First-principles data

We ran r²SCAN+U on perovskite SmVO3 and found that its vibrational entropy (50 K) is 6.0 J/(mol K), its vibrational entropy (100 K) is 22.5 J/(mol K), its vibrational entropy (200 K) is 62.0 J/(mol K), its vibrational entropy (298 K) is 97.0 J/(mol K), its vibrational entropy (600 K) is 173.0 J/(mol K) and its vibrational entropy (1000 K) is 234.5 J/(mol K).